Computed values

## Ca2MgNi16 in R3m
DFT (r2SCAN) results
unit cell volume (hexagonal axes): 718.2 Å³
number of formula units Z: 3

## B2PSb in R3m
PET-OMAD-S (machine-learned potential) results
unit cell volume (hexagonal axes, 12 atoms): 174.8 Å³

## RuNi2Si6 in P-3m1
PET-OMat-S (machine-learned potential) results
unit cell volume (9 atoms): 125.8 Å³

## HfZr3Ru4 in Pmmm
DFT (r2SCAN) results
unit cell volume: 137.6 Å³
number of formula units Z: 1

## TlSrMg3V3O12 in C2/c
DFT (r2SCAN) results
unit cell volume (80 atoms): 1018 Å³
volume per atom: 12.72 Å³

## LiMn2O3 in C2/c
MACE-MPA-0 (machine-learned potential) results
remark: not the ground state
unit cell volume (Z = 8): 502.5 Å³
volume per atom: 10.47 Å³

## Cd2SnCuO4 in Imm2
DFT (PBEsol) results
unit cell volume: 241.6 Å³
number of atoms in the cell: 16

## ScAlO3 in R3c
DFT (PBE) results
unit cell volume (hexagonal axes): 301.5 Å³
number of formula units Z: 6

## SrAuPb2Ge in I4mm
BEEF-vdW results
unit cell volume: 298.9 Å³
number of formula units Z: 2

## RbLaS2 in P-3m1
PET-OMAD-S (machine-learned potential) results
unit cell volume (4 atoms): 120.6 Å³

## In3N2 in R-3m
DFT-LDA results
unit cell volume (hexagonal axes, Z = 3): 221.4 Å³

## KLu(SeO4)2 in R-3
DFT (r2SCAN) results
unit cell volume (hexagonal axes): 553.0 Å³
number of atoms in the cell: 36

## YCuGeS3 in P21/m
DFT (r2SCAN) results
unit cell volume (12 atoms): 253.5 Å³
volume per atom: 21.12 Å³

## CuCdSb in F-43m
PET-OMat-S (machine-learned potential) results
unit cell volume: 258.5 Å³
number of atoms in the cell: 12
volume per atom: 21.54 Å³

## TiAlC2 in P4/mmm
r2SCAN+rVV10 results
unit cell volume: 39.74 Å³
number of atoms in the cell: 4
volume per atom: 9.936 Å³

## IrGaS in Pmn21
PET-OMat-S (machine-learned potential) results
unit cell volume (Z = 2): 99.98 Å³

## Mg4P2Te in R-3m
r2SCAN+rVV10 results
unit cell volume (hexagonal axes, Z = 3): 535.7 Å³

## cubic Cs3Sb
DFT (PBE) results
unit cell volume (Z = 4): 811.8 Å³

## Sr8Sb3As in Amm2
DFT (r2SCAN) results
unit cell volume: 880.2 Å³
number of formula units Z: 2
volume per atom: 36.68 Å³

## delta′-NbN in P63/mmc
AM05 results
unit cell volume (Z = 2): 41.95 Å³
volume per atom: 10.49 Å³

## Ru2N in R-3m
DFT (PBE) results
unit cell volume (hexagonal axes, Z = 3): 100.5 Å³

## In2RuO6 in P-31m
DFT (r2SCAN) results
unit cell volume: 105.4 Å³
number of atoms in the cell: 9

## WSiC2 in R3m
DFT (PBEsol) results
unit cell volume (hexagonal axes): 138.5 Å³
number of atoms in the cell: 12
volume per atom: 11.54 Å³

## CdO in Fm-3m
vdW-DF3-opt1 results
unit cell volume: 104.0 Å³
number of atoms in the cell: 8

## MgNi3O4 in Pm-3n
CHGNet 0.3.0 (machine-learned potential) results
unit cell volume (16 atoms): 161.2 Å³

## AgHgSbTe3 in Cc
r2SCAN+rVV10 results
unit cell volume (24 atoms): 820.1 Å³

## rock-salt NaBr
TPSS results
unit cell volume: 217.3 Å³
number of formula units Z: 4
volume per atom: 27.16 Å³

## Pb2TiSnO6 in Pmm2
hybrid DFT (HSE06) results
unit cell volume (10 atoms): 132.3 Å³
volume per atom: 13.23 Å³

## Rb2ZrSi2O7 in P21/m
DFT (r2SCAN) results
unit cell volume (Z = 2): 352.6 Å³

## ScAlTa2O8 in Imm2
MS1 results
unit cell volume (24 atoms): 269.2 Å³
volume per atom: 11.22 Å³

## Y5InGe2 in I4/mcm
DFT (r2SCAN) results
unit cell volume: 853.4 Å³
number of atoms in the cell: 32

## YInN2 in P-4m2
DFT (PBEsol) results
unit cell volume: 66.59 Å³
number of atoms in the cell: 4
volume per atom: 16.65 Å³